Calculated properties

When HfMoSi₂C₄ (P3m1) is calculated with PBEsol, the volume of the conventional unit cell is 96.92 Å³, the number of formula units Z is 1 and the volume per atom is 12.12 Å³.
When LaY₂Sc₂ (P4/mbm) is calculated with r²SCAN, the unit cell volume (10 atoms) is 315.2 Å³.
When Cs2CeO3 (Cmc21) is calculated with r²SCAN, the cell volume V (Z = 4) is 577.4 Å³.
We ran r²SCAN on PmRe₄Si₂ (Cmmm) and found that its unit cell volume (14 atoms) is 237.0 Å³.
When WRh (Pmma) is calculated with r²SCAN, the unit-cell volume (Z = 2) is 58.48 Å³ and the volume per atom is 14.62 Å³.
When Ga3AlAs3Sb (Cm) is calculated with GFN1-xTB (tight binding), the unit cell volume is 393.1 Å³ and the number of formula units Z is 2.
When Zr₃Ti₂Ga₃ (P6₃/mcm) is calculated with r²SCAN, the unit cell volume (Z = 2) is 298.9 Å³ and the volume per atom is 18.68 Å³.
We ran r²SCAN+D3(BJ)-ATM on YSc₄N₅ (I4/m) and found that its volume of the unit cell (Z = 2) is 239.6 Å³.
We ran r²SCAN+U on Cu₂Mg₃(PO₄)₃ (C2/c) and found that its unit cell volume is 869.6 Å³ and its number of formula units Z is 4.
When Ta₂Ru (P4/mmm) is calculated with HSE06, the volume of the unit cell is 98.39 Å³ and the number of formula units Z is 2.
When CaCu3Cr4O12 (Im-3) is calculated with r²SCAN, the volume of the unit cell is 376.0 Å³ and the number of atoms in the cell is 40.
When HfTiSe₂Te₂ (P2/m) is calculated with optB88-vdW, the cell volume V is 164.6 Å³ and the number of formula units Z is 1.
We ran LDA on Zr₂S (P3̄m1) and found that its unit-cell volume is 57.57 Å³ and its number of formula units Z is 1.
We ran PBEsol on Ti₃Ir₂RhIn₃ (P6̄2m) and found that its conventional cell volume is 148.8 Å³, its number of atoms in the cell is 9 and its volume per atom is 16.53 Å³.
We ran optB88-vdW on nickelphosphide (trinickel phosphide) and found that its conventional cell volume is 353.3 Å³ and its number of atoms in the cell is 32.
When Li₂ZnSn (F4̄3m) is calculated with sX-LDA, the unit cell volume (Z = 4) is 269.4 Å³.
We ran HISS on Pd₅PtCu₄ (P2/m) and found that its unit-cell volume is 138.7 Å³ and its number of atoms in the cell is 10.
When CsAuO (Cmcm) is calculated with PBE, the conventional cell volume (12 atoms) is 397.2 Å³.
When Nb₂CN (P3̄m1) is calculated with SevenNet-l3i5 (machine-learned potential), the volume of the conventional unit cell is 44.86 Å³ and the number of formula units Z is 1.
When MnCo₃Al₂ (P3̄m1) is calculated with SevenNet-l3i5 (machine-learned potential), the conventional cell volume is 139.4 Å³ and the number of atoms in the cell is 12.
When CuRh (P4/mmm) is calculated with PET-OMAD-S (machine-learned potential), the volume of the conventional unit cell is 25.08 Å³ and the number of formula units Z is 1.
We ran MACE-MPA-0 (machine-learned potential) on scandium aluminate (R3) and found that its unit cell volume (hexagonal axes) is 615.7 Å³ and its number of formula units Z is 12.
When K₂CeNpN₄ (P2/m) is calculated with r²SCAN, the conventional cell volume (8 atoms) is 138.3 Å³.
When titanium digermanide (I4/mmm) is calculated with SOGGA11, the cell volume V is 101.9 Å³, the number of formula units Z is 2 and the volume per atom is 16.99 Å³.
We ran r²SCAN on K₂NiP₂ (Cmcm) and found that its cell volume (20 atoms) is 488.0 Å³.
When Ti₂WAl₃ (R3̄m) is calculated with r²SCAN+SOC, the unit cell volume (hexagonal axes) is 291.0 Å³ and the number of formula units Z is 3.
When OsSe2 (Pa-3) is calculated with PET-OMAD-S (machine-learned potential), the cell volume (12 atoms) is 209.0 Å³.
We ran r²SCAN on zirconium germanate (P2₁/c) and found that its unit cell volume (Z = 2) is 132.2 Å³.
We ran r²SCAN on NiRuSi (Pnma) and found that its cell volume V is 142.6 Å³ and its number of atoms in the cell is 12.
We ran r²SCAN+rVV10 on NbOClF (C2) and found that its conventional cell volume (Z = 4) is 273.9 Å³.
We ran PBEsol on HgMg₃S₂Te₂ (Cm) and found that its volume of the conventional unit cell is 447.4 Å³ and its number of formula units Z is 2.
When In₂GaAlO₄ (P3̄m1) is calculated with MACE-MPA-0 (machine-learned potential), the cell volume V is 103.8 Å³ and the number of formula units Z is 1.